DFT results

[r2SCAN+U] Al7CrO10(OH)4 in P21: E_form = -2.77 eV/atom
[PET-OMAD-S (machine-learned potential)] cubic ReO3 in Pm-3m: lowest zone-centre optic mode frequency (negative when imaginary) = 358.3 cm-1
[SCAN] MgY2C2 in P-6m2, on the lattice of MgSc2C2: calculated direct gap E_g,dir = 0.516 eV
[DFT (r2SCAN)] CoVHf2 in No. 225: atomic volume = 17.2 Å3/atom
[DFT (PBEsol)] Si3C in No. 115: atomic volume = 14.6 Å3/atom
[DFT (LDA)] Ga4InP4Sb in No. 8, neutral V_Ga center (site 3 of 4), supercell of 30 atoms (remark: doubtful: the moment doesn't fit the electron count, so bands are partly filled on this k-mesh): cell spin magnetic moment = 0.565 μB, largest single-site spin moment (m_max) = 0.070 μB
[r2SCAN+rVV10] PbCsI3 in No. 11: magnetic moment = 0.00 Bohr magnetons per atom
[DFT (r2SCAN)] RhNi3Y2 in No. 166: bulk elastic modulus = 138 GPa